Simulation summary

formula	space group	system	functional	remark	defect formation energy [eV]
Be2Zn3Se5	R3m	neutral Be-on-Zn antisite (site 2 of 3), 40-atom cell, from the pure elements	optB88-vdW	doubtful: it includes the strain energy of another functional's geometry	-0.47